| compound | symmetry | system | method | peak n-type ZT at 600 K with the lattice thermal conductivity scaled from 300 K |
|---|---|---|---|---|
| mercuric sulfide (HgS) | Pnma | temperature: 300 | derived from AMSET without the carriers' screening of phonons (r2SCAN's bands fitted to HSE06's, with spin-orbit coupling), and from the phonons' Boltzmann equation (r2SCAN+rVV10) | 0.8 |
| Se4SnZr | Imm2 | - | derived from AMSET without the carriers' screening of phonons (r2SCAN's bands fitted to HSE06's, with spin-orbit coupling), and from the phonons' Boltzmann equation (r2SCAN+rVV10) | 0.694 |